| Crystal | Symmetry | Method | Absorptive part ε2 of the interband dielectric function averaged from 800 to 2500 nm |
|---|---|---|---|
| tetragonal Y2RhIr4Ge3 | #115 | r2SCAN meta-GGA | 33 |